Crystal  Symmetry  Theory  Result
In<sub>6</sub>CuSb<sub>2</sub>  P-62m, #189  MACE-MPA-0 (machine-learned potential)  conventional cell volume 236.3 Å³; number of formula units Z 1
Sc5Hf5Co2Ni7  P1  r²SCAN  unit cell volume (Z = 1) 310.5 Å³
Al7InN8  Cmmm  r²SCAN  unit cell volume 282.8 Å³; number of formula units Z 2; volume per atom 8.839 Å³
Au2InGaO4  Pnnm  LDA  conventional cell volume (16 atoms) 205.9 Å³
skutterudite rhodium triantimonide  -  LDA  volume of the conventional unit cell (Z = 8) 774.7 Å³
Al<sub>2</sub>PbS<sub>4</sub>  Cccm, #66  HSE  conventional cell volume 653.5 Å³; number of atoms in the cell 28
PtV<sub>6</sub>As  Pm-3, #200  r²SCAN  unit-cell volume 108.1 Å³; number of atoms in the cell 8; volume per atom 13.51 Å³
Sc2CuGa2  Amm2  MACE-MPA-0 (machine-learned potential)  unit cell volume 176.3 Å³; number of atoms in the cell 10